{"compound": "PtGeSe", "space_group": "Pca21", "method": "r²SCAN+rVV10", "unit cell volume [Å³]": 220.4, "number of atoms in the cell": 12}
{"compound": "Sc5Rh", "space_group": "C2/m", "method": "r²SCAN+D3(BJ)", "volume of the unit cell [Å³]": 259.4, "number of atoms in the cell": 12, "volume per atom [Å³]": 21.62}
{"compound": "In4Al2PSb5", "space_group": "P3m1", "method": "OFR2", "volume of the conventional unit cell (12 atoms) [Å³]": 372.0, "volume per atom [Å³]": 31.00}
{"compound": "HfSnO4", "space_group": "I41/amd", "method": "MACE-MPA-0+D3(BJ) (machine-learned potential)", "unit cell volume (24 atoms) [Å³]": 317.2}